DFT results

formula  space group  case  theory  intragrain lattice thermal conductivity along a for a grain size of 100 nm [W m⁻¹ K⁻¹]  grain-interior phonon thermal conductivity parallel to b at 100 nm grain size [W m⁻¹ K⁻¹]  single-grain lattice thermal conductivity κl (c axis, 100 nm grain) [W m⁻¹ K⁻¹]
monoclinic SrCr₂F₆  C2/m, no. 12  T = 300 K  r2SCAN+U  1.2  1.8  1.5